First-principles data

Ba3Sr2Al5Sn (P-6m2) by DFT (r2SCAN) → mean net atomic charge of Ba from Bader analysis 1.02 e, mean net atomic charge of Sr from Bader analysis 1.27 e, mean net atomic charge of Al from Bader analysis -0.68 e, mean net atomic charge of Sn from Bader analysis -2.19 e
tetragonal CeScSi (I4/mmm, #139) by DFT (r2SCAN) → mean net atomic charge of Ce from Bader analysis 1.19 e, mean net atomic charge of Sc from Bader analysis 1.07 e, mean net atomic charge of Si from Bader analysis -2.19 e
Rb6OsP4 (P63mc) by r²SCAN+rVV10 → mean net atomic charge of Rb from Bader analysis 0.71 e, mean net atomic charge of Os from Bader analysis 0.02 e, mean net atomic charge of P from Bader analysis -1.07 e
monoclinic KCuAu2S2 (C2/m, #12) by r²SCAN+rVV10 → mean net atomic charge of K from Bader analysis 0.85 e, mean net atomic charge of Cu from Bader analysis 0.43 e, mean net atomic charge of Au from Bader analysis -0.04 e, mean net atomic charge of S from Bader analysis -0.60 e
SrMg2Pd2 (I4/mmm) by DFT (r2SCAN) → mean net atomic charge of Sr from Bader analysis 1.37 e, mean net atomic charge of Mg from Bader analysis 1.43 e, mean net atomic charge of Pd from Bader analysis -2.12 e
C8H5NO2 (P-1) by r²SCAN+rVV10 → mean net atomic charge of C from Bader analysis 0.32 e, mean net atomic charge of H from Bader analysis 0.23 e, mean net atomic charge of O from Bader analysis -1.20 e, mean net atomic charge of N from Bader analysis -1.28 e
triclinic C16H17CuNO4S (P-1, #2) by r²SCAN+rVV10 → mean net atomic charge of N from Bader analysis -1.32 e, mean net atomic charge of H from Bader analysis 0.07 e, mean net atomic charge of Cu from Bader analysis 1.18 e, mean net atomic charge of C from Bader analysis 0.24 e, mean net atomic charge of O from Bader analysis -1.22 e, mean net atomic charge of S from Bader analysis 0.07 e
monoclinic FrCu2IBr2 (P21/m, #11) by r²SCAN+rVV10 → mean net atomic charge of Fr from Bader analysis 0.86 e, mean net atomic charge of Cu from Bader analysis 0.42 e, mean net atomic charge of I from Bader analysis -0.38 e, mean net atomic charge of Br from Bader analysis -0.66 e